First-principles data

According to PBEsol, Cu₂Co₃Pt (#65) has a unit-cell volume of 140.2 Å³ and a number of atoms in the cell of 12.
At the r2SCAN level, ZnB₂SiO₆ (#148) shows a unit cell volume (hexagonal axes) of 247.2 Å³ and a number of atoms in the cell of 30.